First-principles data

At the DFT (r2SCAN) level, Na$_3$K$_2$P$_3$O$_{10}$ (C2/c, #15) shows a shear modulus of 25.2 GPa, a Young's modulus of 63.2 GPa, a Poisson ratio of 0.25, a density of 2.62 g/cm³, a hydrostatic bulk modulus of 42.2 GPa and a universal anisotropy index of 0.69. According to r2SCAN+U, CuMg4O5 (P1) has a shear modulus of 99 GPa and a Young's modulus of 247 GPa.